Calculated properties

PET-MAD-S 1.6 (machine-learned potential) run on In2GaP2Sb (P3m1) finished: unit cell volume (Z = 1) = 160.1 Å³
DFT-r2SCAN run on PbSn2Se2Te (P3m1) finished: unit cell volume = 177.8 Å³, number of atoms in the cell = 6
r2SCAN+D4 run on Y6Bi2Se5S7 (Pm) finished: conventional cell volume (20 atoms) = 558.2 Å³, volume per atom = 27.91 Å³
SevenNet-l3i5 (machine-learned potential) run on CaAs2 (P21/m) finished: cell volume V = 141.4 Å³, number of atoms in the cell = 6
vdW-DF run on MgTaO3 (Pm-3m) finished: unit-cell volume = 65.05 Å³, number of atoms in the cell = 5
MACE-MPA-0 (machine-learned potential) run on V6B3C (C2/m) finished: cell volume (20 atoms) = 204.7 Å³, volume per atom = 10.23 Å³
r2SCAN+D3(BJ) run on CsMgRhCl6 (P312) finished: unit cell volume (9 atoms) = 265.5 Å³
r2SCAN+U run on Ni2Ge3O8 (C2/m) finished: unit cell volume (Z = 2) = 265.7 Å³, volume per atom = 10.22 Å³